DFT results

We ran r2SCAN with HSE06 band edges on the point defect O_i in TiO2-II and found that its no-phonon line energy for electron trapping by the defect in charge state +2 is 2.98 eV and its classical barrier height E_b for radiationless electron capture at defect charge +2 is 0.05 eV. We ran r2SCAN with HSE06 band edges on the point defect Cl_O in wolframite-type MgWO4 (#13) (Wyckoff site 4g, x = 0.28, y = 0.39, z = 0.06) (remark: further charges may be stable) and found that its zero-phonon line for hole capture in charge state 0 is 3.74 eV, its Franck–Condon relaxation energy on hole trapping by the 0 charge state is 0.83 eV, its avg. phonon energy (h⁺ capture at q = 0) is 84 meV, its lower limit of the Huang-Rhys parameter for hole capture at q = 0 is 9.9, its classical nonradiative hole-trapping barrier (defect charge 0 before capture) is 2.55 eV and its PL band maximum ħω_max for radiative capture of a VBM hole in charge state 0 is 2.91 eV. When the point defect Mg_Ho in huntite-type HoAl3(BO3)4 is calculated with r2SCAN with HSE06 band edges (remark: further charges may be stable), the no-phonon line energy for electron trapping by the defect in charge state 0 is 6.14 eV, the structural relaxation energy after a defect of charge 0 captures an electron is 1.33 eV, the average phonon energy for electron capture in charge state 0 is 100 meV, the lower bound on the Huang–Rhys factor S for electron capture in charge state 0 is 13.3, the classical barrier height E_b for radiationless electron capture at defect charge 0 is 4.34 eV and the peak emission energy E_em for electron capture at charge 0 (if radiative) is 4.81 eV. When the point defect V_Ba in BaIn2O4 (#11) is calculated with r2SCAN with HSE06 band edges, the no-phonon line energy for electron trapping by the defect in charge state -1 is 2.58 eV, the structural relaxation energy after a defect of charge -1 captures an electron is 0.96 eV, the average phonon energy for electron capture in charge state -1 is 42 meV, the lower bound on the Huang–Rhys factor S for electron capture in charge state -1 is 23.0, the classical barrier height E_b for radiationless electron capture at defect charge -1 is 0.68 eV and the peak emission energy E_em for electron capture at charge -1 (if radiative) is 1.62 eV.